{"formula": "orthorhombic CoSc3Si2", "sg": "Pnma", "xc": "DFT (r2SCAN)", "unit cell volume (Z = 4) [Å³]": 426.0}
{"formula": "rhombohedral HfO6Pb2Zr", "sg": "R3m", "xc": "SevenNet-0 (machine-learned potential)", "cell volume (hexagonal axes) [Å³]": 448.7, "number of formula units Z": 3}
{"formula": "rhombohedral Ni6Ti7", "sg": "R-3m", "xc": "DFT (r2SCAN)", "unit cell volume (hexagonal axes, Z = 3) [Å³]": 524.8, "volume per atom [Å³]": 13.46}
{"formula": "triclinic Ag3GeO5Sc", "sg": "P-1", "xc": "DFT (r2SCAN)", "conventional cell volume (Z = 4) [Å³]": 522.8, "volume per atom [Å³]": 13.07}
{"formula": "cubic Cs2F6NaYb", "sg": "Fm-3m", "xc": "SevenNet-0 (machine-learned potential)", "unit cell volume [Å³]": 770.1, "number of formula units Z": 4}
{"formula": "Y2Pd2PBiO2", "sg": "P4mm", "xc": "r2SCAN+D3(BJ)-ATM", "unit cell volume (Z = 1) [Å³]": 145.8}
{"formula": "tetragonal PtTeTh", "sg": "I4/mmm", "xc": "DFT (r2SCAN)", "conventional cell volume [Å³]": 316.6, "number of atoms in the cell": 12}
{"formula": "monoclinic Ag2Al2Cu3", "sg": "C2/m", "xc": "DFT (r2SCAN)", "volume of the conventional unit cell [Å³]": 195.3, "number of formula units Z": 2}
{"formula": "rhombohedral C7Os2W8", "sg": "R-3m", "xc": "DFT-PBEsol", "conventional cell volume (hexagonal axes) [Å³]": 563.0, "number of formula units Z": 3}
{"formula": "In2PAs", "sg": "Cm", "xc": "PET-OMat-S (machine-learned potential)", "unit cell volume [Å³]": 448.0, "number of atoms in the cell": 16, "volume per atom [Å³]": 28.00}
{"formula": "trigonal LaPt2Sb2Sr", "sg": "P-3m1", "xc": "r2SCAN+rVV10", "unit cell volume (6 atoms) [Å³]": 156.3}
{"formula": "orthorhombic C5H5Br2N", "sg": "Pca21", "xc": "r2SCAN+rVV10", "unit cell volume [Å³]": 671.3, "number of formula units Z": 4}